DFT results

r2SCAN run on RuCoNb6 (space group #200) finished: volume of the unit cell (8 atoms) = 133.4 Å³, volume per atom = 16.68 Å³
PBE run on Al9FeNa3Si5 (space group #189) finished: volume of the unit cell = 316.6 Å³, number of formula units Z = 1
PBEsol run on CuNiSr2 (space group #38) finished: volume of the unit cell (8 atoms) = 205.7 Å³, volume per atom = 25.71 Å³
GAM run on AlGa4As2Sb3 (space group #8) finished: volume of the unit cell = 571.5 Å³, number of atoms in the cell = 20, volume per atom = 28.57 Å³
GFN1-xTB (tight binding) run on hcp Ir (space group P63/mmc) finished: volume of the unit cell (2 atoms) = 30.79 Å³
PBE run on LaLuAl2O6 (space group I-42m) finished: volume of the unit cell (20 atoms) = 210.9 Å³
LDA run on HfMg2O4 (space group #12) finished: volume of the unit cell (14 atoms) = 174.9 Å³
r²SCAN+rVV10 run on gamma-silver tungstate finished: volume of the unit cell = 800.8 Å³, number of formula units Z = 8
LDA run on ScHO2 (space group Cmc21) finished: volume of the unit cell = 157.7 Å³, number of atoms in the cell = 16
PBEsol run on VWSi4C6 (space group #156) finished: volume of the unit cell (12 atoms) = 130.9 Å³
PBEsol run on In2AgNi (space group #44) finished: volume of the unit cell = 146.1 Å³, number of formula units Z = 2
r2SCAN run on BiAg5Mg6 (space group #71) finished: volume of the unit cell = 465.1 Å³, number of formula units Z = 2